Calculated properties

Q: What does r2SCAN meta-GGA give for tetragonal La2CoPdN (P4/mmm)?
A: The permittivity at 633 nm (ε1) is 2.0 and the permittivity at 633 nm (ε2) is 17.

Task: estimate the HSE06 hybrid DFT result for monoclinic Li2NpS3 (C2/m).
Answer: theoretical band gap 2.53 eV

Task: estimate the r2SCAN meta-GGA result for TiVAu (P4/nmm).
Answer: plasma frequency 1.88 eV, rms Fermi velocity 1.40 ×10⁵ m/s, resistivity times mean free path 22.7 ×10⁻¹⁶ Ω m², lowest plasma frequency 1.84 eV, highest plasma frequency 1.96 eV and resistivity times mean free path along best axis 21.7 ×10⁻¹⁶ Ω m²

Q: What does HSE06 hybrid DFT give for a-SiO2–SrO (64 mol% SiO2, 36 mol% SrO) (remark: a learned potential made the glass)?
A: The theoretical gap with tail states is 5.277 eV.